DFT results

- Li₂HfPd₂ (space group I4/mmm): r2SCAN distance to the convex hull 0.0 meV/atom, cohesive energy (E_coh) 4.08 eV/atom, density of states at the Fermi energy 0.44 per eV per atom, unenhanced Sommerfeld coefficient γ 5.20 mJ/(mol K²), crystallographic density D_x 8.31 g/cc, heat of formation with spin-orbit effects included -0.535 eV/atom
- HfZrFeIr (space group F4̄3m): r2SCAN distance to the convex hull 55 meV/atom, cohesive energy (E_coh) 6.56 eV/atom, density of states at the Fermi energy 0.39 per eV per atom, unenhanced Sommerfeld coefficient γ 3.68 mJ/(mol K²), crystallographic density D_x 12.67 g/cc, heat of formation with spin-orbit effects included -0.603 eV/atom
- Sc₇SnS₅ (space group Cmcm): r2SCAN distance to the convex hull 14 meV/atom, cohesive energy (E_coh) 5.33 eV/atom, density of states at the Fermi energy 0.74 per eV per atom, unenhanced Sommerfeld coefficient γ 22.6 mJ/(mol K²), crystallographic density D_x 3.96 g/cc, heat of formation with spin-orbit effects included -1.775 eV/atom
- NbSn2S2Se4 (space group P3m1): PBEsol+DMFT Sommerfeld coefficient 10.593 mJ/(mol K²)
- Sm2Mo2C3 (space group C2/m): r2SCAN density of states at the Fermi energy 0.44 per eV per atom, unenhanced Sommerfeld coefficient γ 7.28 mJ/(mol K²), crystallographic density D_x 8.04 g/cc
- Sr₂Pt₄AgSn₃ (space group P4̄m2): r2SCAN distance to the convex hull 41 meV/atom, cohesive energy (E_coh) 4.64 eV/atom, density of states at the Fermi energy 0.44 per eV per atom, unenhanced Sommerfeld coefficient γ 10.5 mJ/(mol K²), crystallographic density D_x 10.34 g/cc, heat of formation with spin-orbit effects included -0.714 eV/atom
- Ca5Au2Bi (space group I4/mcm): r2SCAN distance to the convex hull 19 meV/atom, cohesive energy (E_coh) 3.24 eV/atom, density of states at the Fermi energy 0.50 per eV per atom, unenhanced Sommerfeld coefficient γ 9.44 mJ/(mol K²), crystallographic density D_x 5.64 g/cc, heat of formation with spin-orbit effects included -0.804 eV/atom
- EuAgTiO₄ (space group Pbcm): r2SCAN distance to the convex hull 92 meV/atom, cohesive energy (E_coh) 5.58 eV/atom, density of states at the Fermi energy 0.04 per eV per atom, unenhanced Sommerfeld coefficient γ 0.70 mJ/(mol K²), crystallographic density D_x 6.87 g/cc
- Ca₄TaN₄ (space group P1̄): r2SCAN vibrational entropy at 50 K 11.7 J/(mol K), vibrational entropy at 100 K 48.6 J/(mol K), vibrational entropy at 200 K 130.5 J/(mol K), vibrational entropy at 298 K 198.0 J/(mol K), vibrational entropy at 600 K 337.5 J/(mol K), vibrational entropy at 1000 K 448.2 J/(mol K)
- Ti3MnFe2 (space group P4/mmm): PBEsol+DMFT Sommerfeld coefficient 19.968 mJ/(mol K²)
- La8CoGa2 (space group C2/m): r2SCAN distance to the convex hull 37 meV/atom, cohesive energy (E_coh) 4.06 eV/atom, density of states at the Fermi energy 0.80 per eV per atom, unenhanced Sommerfeld coefficient γ 20.7 mJ/(mol K²), crystallographic density D_x 6.62 g/cc
- CaY5Zn6 (space group Cmmm): r2SCAN distance to the convex hull 6 meV/atom, cohesive energy (E_coh) 2.99 eV/atom, density of states at the Fermi energy 0.71 per eV per atom, unenhanced Sommerfeld coefficient γ 20.2 mJ/(mol K²), crystallographic density D_x 5.31 g/cc
- Mg₃In₂Se₆ (space group R3): r2SCAN+rVV10 C_V,m at 50 K 96 J/(mol K), C_V,m at 100 K 174 J/(mol K), C_V,m at 200 K 238 J/(mol K), C_V,m at 298 K 256 J/(mol K), C_V,m at 600 K 270 J/(mol K), C_V,m at 1000 K 273 J/(mol K)
- La2Pd2PBiO2 (space group P4mm), at 2.5 GPa: PBEsol+DMFT Sommerfeld coefficient 7.976 mJ/(mol K²)
- Bi₂CuTiS₅ (space group Cmc2₁): r2SCAN+rVV10 distance to the convex hull 95 meV/atom, cohesive energy (E_coh) 3.98 eV/atom, density of states at the Fermi energy 0.30 per eV per atom, unenhanced Sommerfeld coefficient γ 6.39 mJ/(mol K²), crystallographic density D_x 6.23 g/cc, heat of formation with spin-orbit effects included -0.660 eV/atom
- PuCm₆O₁₂ (space group R3̄): r2SCAN distance to the convex hull 0.0 meV/atom, cohesive energy (E_coh) 6.58 eV/atom, density of states at the Fermi energy 0.39 per eV per atom, unenhanced Sommerfeld coefficient γ 1.12 ×10⁻⁴ k_B/K per atom, crystallographic density D_x 11.06 g/cc, total magnetic moment 44 μB per formula unit
- amorphous Al₀.₇₈Zr₀.₂₂O₁.₆₁: r2SCAN+rVV10 (remark: a learned potential made the glass) vibrational entropy at 300 K 1.72 k_B per atom, zero-point energy 85.5 meV/atom
- Zr₃Ta₁₄Mn₁₃ (space group P4/mmm), double counting: fixed, bands: r2scan, kelvin: 600: r2SCAN+DMFT at 600 K with a fixed double counting magnetic-ion contribution to the states at the poorer edge of the DMFT gap (0 if there is no gap or a wide band sets it) 0.00 %, electronic heat capacity coefficient by DMFT 30 mJ/(mol K²)
- ThIrAl (space group P6̄2m): r2SCAN distance to the convex hull 0.0 meV/atom, cohesive energy (E_coh) 6.58 eV/atom, density of states at the Fermi energy 0.52 per eV per atom, unenhanced Sommerfeld coefficient γ 3.66 mJ/(mol K²), crystallographic density D_x 12.1 g/cc, heat of formation with spin-orbit effects included -1.034 eV/atom
- TaVSi (space group P4/nmm): PBEsol+DMFT Sommerfeld coefficient 4.071 mJ/(mol K²)
- (110) Sc₂NiAl surface (space group P4/mmm), slab thickness = 4.5 Å: PBEsol+DMFT Sommerfeld coefficient 15.040 mJ/(mol K²)
- amorphous carbon-hydrogen (57 at.% C and 43 at.% H, density 1.825 g/cm³): r2SCAN+rVV10 (remark: a learned potential made the glass) vibrational entropy at 300 K 0.640 k_B per atom, zero-point energy 229 meV/atom
- Ba3CaGeN4 (space group P212121): PET-MAD, harmonic, at constant volume, on a structure that the potential relaxed and DFT didn't MLIP harmonic C_V(298 K) 189.9 J/(mol K)
- TiZnGa (space group P6₃/mmc): PBEsol+DMFT Sommerfeld coefficient 3.651 mJ/(mol K²)